DFT results

Crystal  Theory  Remark  Valence-band edge of the film above that of the substrate [eV]  Conduction-band edge of the film above that of the substrate [eV]
Fm-3m strontium oxide (100)/R-3m cesium oxide (0001) interface  r2SCAN+rVV10 with HSE06 band edges  -  -2.49  0.0202
R-3m calcium cyanamide (11-20)/P-4m2 AlInAs2(112) [zincblende (110)] interface  r2SCAN+rVV10 with HSE06 band edges  -  -1.74  1.71
P4/nmm lanthanum oxychloride (001)/P4/nmm praseodymium oxybromide (001) interface  r2SCAN+rVV10 with HSE06 band edges  4f levels left out  -0.316  -0.0927
P-4m2 Si3Ge(110) [diamond structure (100)]/I-42d zinc germanium arsenide (100) interface, coincidence cell 3  HSE06  not checked against measurements  -0.38  -0.58